Simulation summary

compound  space group  method  reflectivity (450 nm) [%]  reflectivity (550 nm) [%]  reflectivity (633 nm) [%]  reflectivity (650 nm) [%]
Y3ZrIr8  R3m, #160  DFT (r2SCAN)  70  64  69  68
La5Pd2Au5  C2/m, #12  DFT (r2SCAN)  37  47  57  59
Sr2Pd4In3Sb  P-4m2  DFT (r2SCAN)  50  69  73  74
SrPtSn2Si  I4mm, #107  DFT (r2SCAN)  58  52  50  50
Sr3Pd7Ga2  R-3m, #166  DFT (r2SCAN)  51  57  58  57
La5Sn2P2  Cmce  r2SCAN+rVV10  43  39  41  42
La2AgAl  P4/mmm, #123  DFT (r2SCAN)  53  63  64  64
Y2RhSi2  P4/mbm, #127  DFT (r2SCAN)  48  46  44  44